Calculated properties

MgPb3Sn2Se6 (P3m1), +2% uniaxial strain along [11-20]; SevenNet-l3i5 (machine-learned potential); volume per atom 28.0 Å³ per atom
NaHg5 (Cmmm); r²SCAN; partial DOS of Hg 5d states at EF per eV and Hg atom 0.006
CrZrF6 (I4/mmm); r²SCAN+U; largest spin magnetic moment in an atom-centered sphere 3.16 Bohr magnetons
Sc2CuGe2 (C2/m), (010) surface plane, 4.0-Å-thick slab; vdW-DF3-opt1 (remark: doubtful: it includes the strain energy of another functional's geometry); surface energy γ 1.69 J/m2
H2HgF4 (C2/m); G0W0+BSE; electron–hole binding energy of the lowest direct excitonic state 1.952 eV; lowest bright exciton energy 6.199 eV; refractive index at λ = 589 nm from the Bethe–Salpeter equation 1.489
La2MgS4 (Pnma), temp. 300 K; r²SCAN+rVV10; a-axis phonon thermal conductivity κph 1.7 W/(m K); lattice thermal conductivity κl in the b direction 3.2 W/(m K); c-axis lattice thermal conductivity 2.6 W/(m K)
K3Cu8Te2S4 (C2/m); r²SCAN; single-crystal elastic constant C11 56.1 GPa; single-crystal elastic constant C12 26.2 GPa; single-crystal elastic constant C13 31.2 GPa; single-crystal elastic constant C22 94.8 GPa; single-crystal elastic constant C23 27.1 GPa; single-crystal elastic constant C33 81.5 GPa
SrZnOSe (P212121); r²SCAN shifted to the HSE06 gap; direct optical absorption onset E_onset at 1 μm⁻¹ 3.43 eV; calculated onset energy in excess of the band gap Eg 0.06 eV; direct optical absorption onset E_onset at 10 μm⁻¹ 4.33 eV; direct contribution to the absorption coefficient at 589 nm 0.00 per μm; theoretical maximum power conversion efficiency of a 0.5 μm thick solar cell from direct absorption 1.6 %
rhombohedral BaTiO3 (R3m), O vacancy, in the growth that favours it most; r²SCAN with HSE06 band edges (remark: further charges may be stable); E_f(q = +2, EF = E_VBM) -6.42 eV
Ir2ZrAl (P4/mmm); r²SCAN; average Ir Bader charge -1.95 e; average Zr Bader charge 1.68 e; average Al Bader charge 2.21 e
CrPd5 (P-62m); r²SCAN; density of states at the Fermi energy 1.35 per eV per atom
TiTaMo2 (Pmmm); HSE; shear sound speed (polycrystalline) 2.307 km/s; Debye temperature derived from elastic moduli 306.7 K
Ba2Ca(BO3)2 (C2/m), point defect K(Ba); r²SCAN with HSE06 band edges (remark: further charges may be stable); (0/1-) CTL above the VBM 1.22 eV; (0/1-) CTL below the CBM 4.68 eV
Bi2In4S9 (P21/m), holes; r²SCAN+SOC; peak thermoelectric power factor per relaxation time at 300 K 5.6 ×10¹⁰ W/(m K² s); peak thermoelectric power factor per relaxation time at 600 K 8.5 ×10¹⁰ W/(m K² s)
HgBr2 (P-3m1); r²SCAN+rVV10; Hg–Br nearest-neighbor distance 2.82 angstrom
SrCaTi2N4 (P4mm); HSE; E_f -1.48 eV/atom